First-principles data

GdRbS<sub>4</sub>Si (space group #62) was studied in r²SCAN+rVV10, where its magnetic moment equals 0.00 μB per formula unit. Within PBEsol, Co4Ni5 (space group I4/mmm) is found to have a net magnetic moment of 9.6 μB/formula unit. Cu2Zn3O5 (space group R3m) was studied in PBE (remark: another spin order may be lower), where its magnetic moment per formula unit equals 0.61 μB. NiPSe (space group #60) was studied in r²SCAN+rVV10, where its magnetic moment equals 0.00 μB/formula unit. Within LDA, Cl<sub>6</sub>Cs<sub>2</sub>KMo (space group #225) (remark: other calculations of this phase find no net moment) is found to have a total spin moment per formula unit of 3.0 μB. Within PBE+D3(BJ), Hf<sub>2</sub>S<sub>3</sub>Se<sub>3</sub>V (space group #156) (remark: doubtful; another spin order may be lower) is found to have a total magnetic moment of 1.03 μB per formula unit. ScCoPd2 (space group P4/mmm) was studied in PBEsol, where its magnetic moment equals 1.54 μB/formula unit. Within r2SCAN, La<sub>3</sub>Mn<sub>4</sub>Sn<sub>4</sub> (space group #71) (remark: not the ground state) is found to have a net magnetic moment of 16.68 μB/formula unit. AgBa<sub>3</sub>Hg<sub>9</sub>Ni (space group #25) was studied in PBE, where its magnetic moment per formula unit equals 0.00 μB. Within PBEsol, B2 nickel monoaluminide (space group #221) is found to have a magnetic moment per formula unit of 0.00 μB. Mn2CO (space group P-6m2) was studied in WC (remark: another spin order may be lower), where its magnetic moment equals 6.04 μB/formula unit. double perovskite Ba2MgWO6 (space group Fm-3m) was studied in r²SCAN+rVV10, where its magnetic moment equals 0.00 μB per formula unit. Ba<sub>2</sub>Cu<sub>2</sub>S<sub>5</sub>Th (space group #12) was studied in r2SCAN, where its magnetic moment per formula unit equals 0.00 μB. Within PBE, AlMn<sub>3</sub> (space group #225) (remark: not the ground state) is found to have a net moment of 2.99 μB per formula unit. Within r2SCAN, Au5Cd (space group Cmmm) is found to have a total spin moment per formula unit of 0.00 μB. BLi<sub>2</sub>Ni<sub>2</sub> (space group #127) was studied in r2SCAN, where its net moment per formula unit equals 0.00 μB. Y3Rh4Ge13 (space group Pm-3n) was studied in r2SCAN, where its magnetic moment per formula unit equals 0.00 μB. delafossite CuTaN2 (space group R-3m) was studied in r²SCAN+rVV10, where its magnetic moment per formula unit equals 0.00 μB. Ni3PtAu2Cu9 (space group Cm) was studied in vdW-DF-C09 (remark: doubtful: the smearing may have much effect on the result), where its magnetic moment per formula unit equals 0.24 μB. Within r2SCAN, CePt8 (space group R32) is found to have a magnetic moment of 0.00 μB/formula unit. Within r²SCAN+U+rVV10, ClHIW (space group #11) is found to have a magnetic moment of 0.00 μB/formula unit. Within r2SCAN, GaMg (space group #123) is found to have a net magnetic moment per formula unit of 0.00 μB. AlWO4 (space group C2/m) was studied in r²SCAN+D4, where its net magnetic moment equals 0.00 μB per formula unit. Within LDA+U, chromium tantalate (space group #109) (remark: other calculations of this phase find no net moment) is found to have a net moment of 3.0 μB per formula unit.